With r2SCAN+U, we obtain for KSr2NpCl8 [P2/m] a magnitude of the Sr quadrupole coupling constant of 20.7 MHz and a maximum strontium nuclear quadrupole resonance (NQR) frequency of 3.22 MHz. Calculations on cubic Co2GaGe [#225] with BEEF-vdW (remark: doubtful: it includes the strain energy of another functional's geometry) yield a formation enthalpy of -0.13 eV/atom. With r2SCAN+rVV10, we obtain for rhombohedral RbCeSeS [#160] a shortest Ce–S distance of 2.89 Å, a shortest Ce–Se distance of 2.99 Å and a shortest Rb–S distance of 3.38 Å. With a dielectric-dependent hybrid+SOC, we obtain for the PbSnO3–SrxCa1−xZrO3 (x = 0.5) heterointerface, strained to PbSnO3 (001) a VBO (PbSnO3 − Sr0.5Ca0.5ZrO3) of 1.071 eV, a calculated band gap of PbSnO3 of 3.003 eV and a calculated band gap of Sr0.5Ca0.5ZrO3 of 5.992 eV. With HSE06+D3, we obtain for trigonal ZnGa2S4 [#164] a formation enthalpy of -0.73 eV/atom. Calculations on monoclinic CrPSe3 [#11] with r2SCAN+rVV10 yield an electron effective mass of 1.10 m0. With r2SCAN+rVV10, we obtain for monoclinic Rb2Mn2USe6 [#12] a plasma energy ħω_p of 1.00 eV, a root-mean-square Fermi velocity of 2.43 ×10⁵ m/s, a ρ0 × λ of 134 ×10⁻¹⁶ Ω m², a ħω_p,min of 0.10 eV, an ωp,max of 1.62 eV and a resistivity × MFP along the best axis of 55.2 ×10⁻¹⁶ Ω m². With r2SCAN+rVV10 shifted to the HSE06 gap, we obtain for BaV2O2F8 [P-1] a static index of refraction (electronic only) of 1.74, an electronic contribution to the dielectric constant of 3.04, a refractive index at a wavelength of 589 nm of 1.77, a birefringence in the long-wavelength limit of 0.186, a birefringence (λ = 589 nm) of 0.198 and an Abbe number of 36. Calculations on orthorhombic Sr2Ti5O12 [#38] with DFT (r2SCAN) yield a net magnetic moment μ of 0.00 μB per atom. With r2SCAN+rVV10 shifted to the HSE06 gap, we obtain for monoclinic Ga3AsSe3 [#8] a calculated absorption threshold measured from the band-gap energy of 0.69 eV, an optical absorption edge at 10 μm⁻¹ (direct transitions only) of 2.97 eV, an optical absorption coefficient for vertical transitions at a wavelength of 589 nm of 1.8 per μm and a theoretical maximum power conversion efficiency of a 0.5 μm thick solar cell from direct absorption of 20.5 %. With r2SCAN with HSE06 band edges, we obtain for the F_Se defect in stannite Cu2CdGeSe4 (in the growth that favours it most) (remark: further charges may be stable) a defect formation energy ΔHD,q (q = +1, EF = EV) of 0.79 eV and a defect formation energy ΔHD,q (q = -1, EF = EV) of 2.34 eV. Calculations on hexagonal Mn4AuGaC2 [#187] with DFT (r2SCAN) yield a mean Mn Bader volume of 9.7 Å3, a mean Au Bader volume of 19.8 Å3, a mean Ga Bader volume of 16.6 Å3 and a mean C Bader volume of 9.7 Å3.